We ran r2SCAN+rVV10 on Rh2Pt3Se10 (space group No. 164) and found that its Rh–Se nearest-neighbor distance is 2.47 Å and its Pt–Se nearest-neighbor distance is 2.51 Å. When Ir2La6C (space group No. 14) is calculated with DFT (r2SCAN), the La–C nearest-neighbor distance is 2.57 Å and the La–Ir nearest-neighbor distance is 2.80 Å. We ran DFT (r2SCAN) on Sr2AgRhO6 (space group P21/c) and found that its Rh–O nearest-neighbor distance is 1.94 Å, its Ag–O nearest-neighbor distance is 2.18 Å and its Sr–O nearest-neighbor distance is 2.47 Å. When Ir4LaBaGe4 (space group No. 123) is calculated with DFT (r2SCAN), the Ir–Ge nearest-neighbor distance is 2.45 Å, the La–Ge nearest-neighbor distance is 3.27 Å and the Ba–Ge nearest-neighbor distance is 3.42 Å. When Ti5Co4Ga (space group P4/mmm) is calculated with DFT (r2SCAN), the Ti–Co nearest-neighbor distance is 2.58 Å and the Ti–Ga nearest-neighbor distance is 2.73 Å. We ran DFT (r2SCAN) on Sc3CuAl3Ge2 (space group P-62m) and found that its Cu–Al nearest-neighbor distance is 2.54 Å, its Al–Ge nearest-neighbor distance is 2.62 Å and its Sc–Cu nearest-neighbor distance is 2.71 Å. When La4CoSnSb (space group Cmcm) is calculated with DFT (r2SCAN), the La–Co nearest-neighbor distance is 2.50 Å, the La–Sn nearest-neighbor distance is 3.27 Å and the La–Sb nearest-neighbor distance is 3.31 Å. When ordered LaAgGe0.5Si0.5 (space group No. 187) is calculated with DFT (r2SCAN), the Ag–Ge nearest-neighbor distance is 2.60 Å, the Ag–Si nearest-neighbor distance is 2.60 Å and the La–Ag nearest-neighbor distance is 3.30 Å. When Zn3Cu8Si (space group No. 1) is calculated with DFT (r2SCAN), the Cu–Si nearest-neighbor distance is 2.48 Å, the Cu–Zn nearest-neighbor distance is 2.50 Å and the closest Cu–Cu contact distance is 2.52 Å. When CrLaSi3 (space group No. 194) is calculated with DFT (r2SCAN), the closest Si–Si contact distance is 2.45 Å, the Cr–Si nearest-neighbor distance is 2.50 Å and the La–Si nearest-neighbor distance is 3.02 Å. We ran DFT (r2SCAN) on CuAs2O6 (space group No. 12) and found that its As–O nearest-neighbor distance is 1.80 Å and its Cu–O nearest-neighbor distance is 2.03 Å. We ran DFT (r2SCAN) on GaIr3Y2Si4 (space group No. 115) and found that its Ir–Si nearest-neighbor distance is 2.34 Å, its Ga–Si nearest-neighbor distance is 2.50 Å and its Y–Si nearest-neighbor distance is 3.10 Å. We ran r2SCAN+rVV10 on Ca2AgPaS5 (space group Cmc21) and found that its Ag–S nearest-neighbor distance is 2.48 Å, its Pa–S nearest-neighbor distance is 2.59 Å and its Ca–S nearest-neighbor distance is 2.77 Å. When AlMgY (space group No. 194) is calculated with DFT (r2SCAN), the Y–Al nearest-neighbor distance is 2.93 Å and the closest Mg–Mg contact distance is 3.09 Å. We ran r2SCAN+rVV10 on Sr2PbI6 (space group C2/m) and found that its Pb–I nearest-neighbor distance is 3.24 Å and its Sr–I nearest-neighbor distance is 3.27 Å. We ran r2SCAN+rVV10 on ZrYTe3 (space group No. 11) and found that its Zr–Te nearest-neighbor distance is 2.89 Å and its Y–Te nearest-neighbor distance is 3.07 Å. We ran DFT (r2SCAN) on FeMn2Hf3 (space group No. 123) and found that its Hf–Fe nearest-neighbor distance is 2.72 Å and its Hf–Mn nearest-neighbor distance is 2.81 Å. When Ga6FeLa (space group No. 123) is calculated with DFT (r2SCAN), the closest Ga–Ga contact distance is 2.42 Å, the Fe–Ga nearest-neighbor distance is 2.53 Å and the La–Ga nearest-neighbor distance is 3.29 Å. When NaSbO2 (space group C2/c) is calculated with DFT (r2SCAN), the Sb–O nearest-neighbor distance is 1.98 Å and the Na–O nearest-neighbor distance is 2.29 Å. We ran r2SCAN+U+rVV10 on MnNaBr3 (space group No. 40) and found that its Mn–Br nearest-neighbor distance is 2.46 Å and its Na–Br nearest-neighbor distance is 2.88 Å. We ran DFT (r2SCAN) on MoZrP (space group No. 189) and found that its Mo–P nearest-neighbor distance is 2.45 Å and its Zr–P nearest-neighbor distance is 2.73 Å. When Co4Zr3Sc (space group No. 47) is calculated with DFT (r2SCAN), the Zr–Co nearest-neighbor distance is 2.73 Å and the Sc–Co nearest-neighbor distance is 2.77 Å. We ran r2SCAN+U+rVV10 on NiTlKCl6 (space group No. 163) and found that its Ni–Cl nearest-neighbor distance is 2.42 Å, its Tl–Cl nearest-neighbor distance is 2.60 Å and its K–Cl nearest-neighbor distance is 3.07 Å. When AuPtPd2 (space group No. 123) is calculated with DFT (r2SCAN), the Pd–Pt nearest-neighbor distance is 2.77 Å and the closest Au–Au contact distance is 2.81 Å. When Tl2PtI6O18 (space group No. 148) is calculated with DFT (r2SCAN), the I–O nearest-neighbor distance is 1.80 Å, the Pt–O nearest-neighbor distance is 2.00 Å and the Tl–O nearest-neighbor distance is 2.89 Å. When Nb6Cr5Fe (space group Immm) is calculated with DFT (r2SCAN), the Nb–Cr nearest-neighbor distance is 2.67 Å and the Nb–Fe nearest-neighbor distance is 2.67 Å. When K2NaUTe4 (space group P2/m) is calculated with r2SCAN+rVV10, the U–Te nearest-neighbor distance is 2.93 Å, the Na–Te nearest-neighbor distance is 3.17 Å and the K–Te nearest-neighbor distance is 3.41 Å. We ran r2SCAN+rVV10 on U3CeNa3Se8 (space group No. 166) and found that its U–Se nearest-neighbor distance is 2.90 Å, its Ce–Se nearest-neighbor distance is 2.96 Å and its Na–Se nearest-neighbor distance is 3.02 Å. When SnAg3 (space group No. 194) is calculated with DFT (r2SCAN), the closest Ag–Ag contact distance is 2.94 Å and the Ag–Sn nearest-neighbor distance is 2.98 Å. When Li2SrCrN3 (space group Pbca) is calculated with DFT (r2SCAN), the Cr–N nearest-neighbor distance is 1.69 Å, the Li–N nearest-neighbor distance is 1.97 Å and the Sr–N nearest-neighbor distance is 2.55 Å. When AgPd2Fe (space group No. 166) is calculated with DFT (r2SCAN), the Fe–Pd nearest-neighbor distance is 2.61 Å and the closest Ag–Ag contact distance is 2.79 Å. We ran r2SCAN+U+rVV10 on CsAgMn2I8 (space group R-3) and found that its Mn–I nearest-neighbor distance is 2.66 Å, its Ag–I nearest-neighbor distance is 2.92 Å and its Cs–I nearest-neighbor distance is 4.13 Å.